{"formula": "SbSO", "sg": "I4/mmm", "xc": "r²SCAN", "average volume per atom [A^3/atom]": 17}
{"formula": "LiB28N28", "sg": "P2/m, No. 10", "xc": "r2SCAN+rVV10", "average volume per atom [A^3/atom]": 9}
{"formula": "C", "sg": "Fd-3m, No. 227", "case": "pair made of As at a substitutional site and Sn at a substitutional site (AsC–SnC)", "xc": "r²SCAN", "remark": "As_C–Sn_C(0) may not be converged; As_C–Sn_C(-1) may not be converged; at or just beyond a band edge in HSE06", "(0/-1) charge transition level above the VBM [eV]": 4.59}
{"formula": "CoPdSn4", "sg": "R-3m, No. 166", "xc": "r²SCAN", "average volume per atom [A^3/atom]": 21}
{"formula": "BaPt6B4", "sg": "P-3m1, No. 164", "xc": "r²SCAN", "volume-normalized absorption cross section of a small nanosphere in water (400–700 nm) [μm²/μm³]": 18, "volume-normalized absorption cross section of a small nanosphere in water (700–1350 nm) [μm²/μm³]": 9.0}
{"formula": "KAgSe(100)", "sg": "P4/nmm, No. 129", "case": "outermost layer half a plane of KAgSe, subsurface KAgSe", "xc": "r2SCAN+rVV10", "specific surface energy [J/m²]": 0.6}
{"formula": "Cs4Y3NpSe8", "sg": "R-3m", "xc": "r2SCAN+rVV10", "convex hull distance ΔE_hull [meV/atom]": 3, "atomization energy per atom [eV per atom]": 4.65, "density [g cm⁻³]": 5.33, "ΔEf with SOC [eV per atom]": -1.968}
{"formula": "film of tetragonal Hf3Ge2(100) on wurtzite-derived Mg2PN3(100)", "xc": "r2SCAN+rVV10", "remark": "this method failed a lab check: work of separation", "interface separation energy [J/m²]": 2.18}